Computed values

- SrIr<sub>2</sub>In<sub>9</sub> [P6/mmm, no. 191]: DFT (r2SCAN) real part of the dielectric constant at a wavelength of 633 nm -4.9, imaginary relative permittivity (2nk) at 633 nm 32
- (010) NiMnSc<sub>2</sub>O<sub>6</sub> surface [P2<sub>1</sub>/c, no. 14], outermost layer O, subsurface O and Sc: r²SCAN+U sphere-integrated magnetic moment of the topmost manganese atoms 2.57 μB, sphere-integrated magnetic moment of the topmost nickel atoms 1.62 μB
- Li<sub>2</sub>AgSb [Amm2, no. 38], at the lattice parameters of In<sub>2</sub>AgSb: DFT (LDA) DOS near E<sub>F</sub> (about ±0.2 eV) 0.333 states/eV per atom, average electron speed at the Fermi level 4.299 10⁵ m/s
- NbTaW<sub>2</sub>Si<sub>2</sub> [Fmm2, no. 42]: PBEsol+DMFT largest screened d-shell local moment in the paramagnetic phase 0.133 μB, maximum short-time (τ = 0) d-shell moment 1.720 μB, quasiparticle mass enhancement 1.024
- ZrNbNiP [P21/m]: DFT (r2SCAN) reflectivity (450 nm) 48 %, reflectivity (550 nm) 49 %, reflectivity (633 nm) 49 %, reflectivity (650 nm) 49 %
- C<sub>2</sub>H<sub>6</sub>N<sub>2</sub>O [P2<sub>1</sub>2<sub>1</sub>2<sub>1</sub>, no. 19]: r²SCAN+SOC r²SCAN bandgap including SOC 4.98 eV
- BaSr<sub>2</sub>La<sub>2</sub>YTe<sub>6</sub> [P-3m1, no. 164]: r²SCAN+rVV10 γ (most stable face and termination) 0.49 J/m2, WF of the most easily formed facet in its most stable termination 2.56 eV
- CaGa2O4 [Fd-3m], neutral Ga vacancy, 28-atom cell, from the pure elements: DFT (r2SCAN) ΔE<sub>f</sub> 9.30 eV
- Sr3InGaSn2 [Imm2]: DFT (r2SCAN) mean net atomic charge of Sr from Bader analysis 1.36 e, mean net atomic charge of In from Bader analysis -0.63 e, mean net atomic charge of Ga from Bader analysis -0.69 e, mean net atomic charge of Sn from Bader analysis -1.38 e
- Ba<sub>2</sub>Pt<sub>3</sub>AgIn<sub>4</sub> [P-4m2, no. 115]: DFT (r2SCAN) density of electronic states at ε<sub>F</sub> 0.53 per eV per atom
- (010) ZnGaON surface [Pmc2<sub>1</sub>, no. 26], outermost layer O, subsurface Ga, from the bulk band edges: hybrid DFT (HSE06) conduction band minimum below the vacuum level 3.78 eV
- ordered Ba<sub>0.5</sub>Sr<sub>0.5</sub>Mg<sub>2</sub> [F-43m, no. 216], neutral Sr vacancy (V<sub>Sr</sub>), 24-atom supercell: hybrid DFT (HSE06) DOS near E<sub>F</sub> (about ±0.4 eV) 0.749 states/eV per atom
- CdZnSeS [P3m1]: r²SCAN+SOC undoped a-axis Seebeck coefficient at 900 K -661 μV/K, Seebeck tensor component S<sub>cc</sub> at 900 K without doping -785 μV/K
- TiW<sub>2</sub>Se<sub>4</sub>Te<sub>2</sub> [P3m1, no. 156]: DFT (r2SCAN) calculated bandgap energy 0.00 eV
- TeSe<sub>2</sub> [C2, no. 5]: r²SCAN+rVV10 bulk modulus B<sub>0</sub> 22 GPa
- SrY<sub>4</sub>Ge<sub>3</sub>Si<sub>2</sub>O<sub>17</sub> [P2<sub>1</sub>/m, no. 11]: fully quasi-harmonic phonons in HSE06 (with r²SCAN's k-mesh correction) average linear thermal expansion coefficient at 300 K (HSE06, full QHA) 3.3 ×10⁻⁶ K⁻¹